| Compound | Space group | System | Functional | Remark | Result |
|---|---|---|---|---|---|
| ZnGa2S4 | P-42m | Eu on Zn's site, in the growth that favours it most | r²SCAN with HSE06 band edges | - | defect formation energy at the valence band maximum (q = +1) 0.95 eV; defect formation energy at the valence band maximum (q = 0) 2.01 eV |
| monoclinic Hf1 N1 Zr2 | C2, No. 5 | +0.5% strain applied along the [100] axis | GGA-PBEsol | without LO-TO splitting | highest-frequency Γ mode without LO–TO splitting 519 1/cm |
| monoclinic Ag2 Ga2 S3 Te1 | C2, No. 5 | - | r²SCAN+rVV10 | - | net spin moment 0.0 μB per atom |
| orthorhombic As4 K2 Si1 Zn3 | C222, No. 21 | - | r²SCAN | - | ΔE$_{f}$ -0.4 eV atom⁻¹ |
| orthorhombic Co1 Ga1 La1 | Pnma, No. 62 | - | r²SCAN | - | electron occupation of the 4s subshell per gallium atom 1.2; band center ε_4s − E$_{F}$ of occupied Ga states -6.37 eV; electron occupation of the 4p subshell per gallium atom 2.2; band center ε_4p − E$_{F}$ of occupied Ga states -2.10 eV |
| orthorhombic Br5 O1 Te7 W1 | Pcca, No. 54 | - | r²SCAN+rVV10 | - | nearest-neighbour W–O distance 1.75 angstrom; nearest-neighbour W–Br distance 2.51 angstrom; d$_{NN}$(Te–Te) 2.76 angstrom; nearest-neighbour Te–Br distance 3.27 angstrom |
| Na2NpPuN4 | P2/m | - | r²SCAN | - | Np-projected spin moment magnitude from a calculation with spin-orbit coupling 1.22 Bohr magnetons; Pu-projected spin moment magnitude from a calculation with spin-orbit coupling 3.36 Bohr magnetons; N-projected spin moment magnitude from a calculation with spin-orbit coupling 0.14 Bohr magnetons; total m$_{s}$ (with SOC) 4.76 μB per formula unit |
| orthorhombic B3 F1 Mg5 O9 | Pnma, No. 62 | sulfur-on-fluorine substitution (S$_{\mathrm{F}}$) | HSE06 | further charges may be stable | (0/-) CTL above the VBM 2.77 eV; (0/-) CTL below the CBM 4.50 eV |
| trigonal C3 Ge2 Si1 | P3m1, No. 156 | - | r²SCAN | - | minimum optical phonon frequency ω$_{min}$ at the Γ point (imaginary modes negative) 147.2 1/cm; κ$_{l}$,avg (300 K) 193.8 W/mK; phonon thermal conductivity perpendicular to the c-axis at 300 K 213.0 W/mK; κ$_{ph}$ ∥ c at 300 K 155.3 W/mK; κ$_{l}$,avg (300 K, no isotope scattering) 344.0 W/mK |
| trigonal F9 Hg2 Rb3 | P$\bar{3}$m1, No. 164 | - | r²SCAN | - | energy offset ΔE to the next same-spin valence band 0.00 eV |
| hexagonal Cu1 Sn1 Sr1 | P6$_{3}$/mmc, No. 194 | - | vdW-DF3-opt1 | - | electronic DOS in a window of about ±0.2 eV centered on the Fermi energy 0.949 states/eV per atom |
| orthorhombic magnesium selenate | Cmcm, No. 63 | hydrogen in an interstitial position (H$_{\mathrm{i}}$) | r²SCAN with HSE06 band edges | - | (+/0) CTL above the VBM 3.60 eV; (+/0) CTL below the CBM 1.74 eV; (0/-) CTL above the VBM 3.89 eV; (0/-) CTL below the CBM 1.45 eV |
| SrCa2Zn2 | I4/mmm | (100) surface, 4.9 Å film | r²SCAN | - | mean nearest-neighbor separation 2.814 angstrom; vertical distance between the film's topmost and bottommost nuclei 3.741 angstrom; minimum distance between any two atoms 2.395 angstrom |
| tetragonal Ag1 Ni1 Pt4 | P4/mmm, No. 123 | - | HSE03 | - | electronic DOS in a window of about ±0.2 eV centered on the Fermi energy 0.470 states/eV per atom; spin polarization around the Fermi energy -25.75 %; highest spin magnetic moment among all atomic sites 1.279 Bohr magnetons |
| double perovskite tricalcium tungstate | - | - | r²SCAN | - | m* of holes at 7° from the normal to (001) 3.0 mₑ; effective hole mass parallel to b 8.6 mₑ; hole effective mass at 7° from the a axis 12 mₑ |
| monoclinic I8 Mn2 Te1 | C2/m, No. 12 | - | r²SCAN+U+rVV10 | - | E_above_hull 83 meV atom⁻¹; crystallographic density D$_{x}$ 4.67 g/cm³; formation energy with SOC -0.425 eV atom⁻¹ |
| Ba2Pt6SiAs | R-3m | - | r²SCAN | - | real part ε$_{1}$ of the complex permittivity for 633 nm light 4.2; imaginary part of the dielectric function at 633 nm 16 |
| baddeleyite (zirconium oxide) | - | interstitial zirconium (Zr$_{\mathrm{i}}$) | r²SCAN with HSE06 band edges | further charges may be stable | ZPL (h⁺ capture at q = +3) 2.86 eV; reorganization energy for hole capture by the q = +3 defect 0.81 eV; vertical emission energy for radiative hole capture by the +3 state 2.05 eV; photoluminescence linewidth at 300 K for recombination of a valence-band hole with the defect in charge state +3 0.60 eV |
| hexagonal lithium decahydro-closo-decaborate | P6$_{4}$22, No. 181 | 300 K | r²SCAN | - | v$_{median}$ of heat-carrying phonons 2.7 km s⁻¹ |
| tetragonal Ni3 Sc1 Zr2 | P4/mmm, No. 123 | - | r²SCAN | - | elastic stiffness constant C$_{11}$ 168 GPa; elastic stiffness constant C$_{12}$ 99.9 GPa; elastic stiffness constant C$_{13}$ 98.4 GPa; elastic stiffness constant C$_{33}$ 184 GPa; elastic stiffness constant C$_{44}$ 36.2 GPa; elastic stiffness constant C$_{66}$ 39.9 GPa |
| cubic Ir1 Si1 V1 | F$\bar{4}$3m, No. 216 | - | PET-OMat-S (machine-learned potential) | - | minimum optical phonon frequency ω$_{min}$ at the Γ point (imaginary modes negative) 246.7 1/cm; κ$_{l}$,avg (300 K) 34.04 W/mK; κ$_{l}$,avg (300 K, no isotope scattering) 34.40 W/mK |
| tetragonal Au1 N1 Sr4 | I4$_{1}$/a, No. 88 | - | r²SCAN | - | real part ε$_{1}$ of the complex permittivity for 633 nm light -1.7; imaginary part of the dielectric function at 633 nm 6.1 |
| tetragonal C1 Mn6 N1 Sn2 | P4/mmm, No. 123 | - | r²SCAN+SOC | - | magneto-crystalline anisotropy energy density K$_{MCA}$ 0.41 MJ/m³; magnetic anisotropy energy (MAE) 0.059 meV per magnetic atom |
| monoclinic Ba3 Eu2 N6 Si2 | C2/c, No. 15 | - | r²SCAN | - | magnetisation μ$_{0M}$ 0.70 T |